First-principles data

Crystal, Symmetry, Theory, Result
ZrTe₂Se, P2₁/m, rVV10, conventional cell volume 225.0 Å³; number of atoms in the cell 8
WMo₂S₆, Cm, optB88-vdW, conventional cell volume (18 atoms) 331.9 Å³; volume per atom 18.44 Å³
antiperovskite Sc₃SnC, -, WC, conventional cell volume (5 atoms) 90.24 Å³
K₂CeAcSe₄, P2/m, r2SCAN+rVV10, conventional cell volume 260.4 Å³; number of formula units Z 1; volume per atom 32.55 Å³
PdAu, R-3m, EAM (force field), conventional cell volume (hexagonal axes) 95.06 Å³; number of atoms in the cell 6
Cl, Fmmm, r2SCAN+D3(BJ), conventional cell volume 231.1 Å³; number of atoms in the cell 8
Hf₂PbC MAX phase, -, DFT-r2SCAN, conventional cell volume 143.6 Å³; number of formula units Z 2; volume per atom 17.95 Å³
trirutile-type MgTa₂O₆, -, SevenNet-0 (machine-learned potential), conventional cell volume (Z = 2) 211.2 Å³
CsYSc4Zr2N8, R-3m, DFT-r2SCAN, "conventional cell volume (hexagonal axes, 48 atoms) 640.8 Å³"
Fe₂PtPd₃Ni₆, Pmm2, MACE-MPA-0 (machine-learned potential), conventional cell volume 153.0 Å³; number of atoms in the cell 12; volume per atom 12.75 Å³
Sn₇Ge₂Si₅, R3m, DFT-r2SCAN, conventional cell volume (hexagonal axes) 1159 Å³; number of formula units Z 3
ZrSiC₂, Cm, DFT (LDA), conventional cell volume 484.8 Å³; number of atoms in the cell 40; volume per atom 12.12 Å³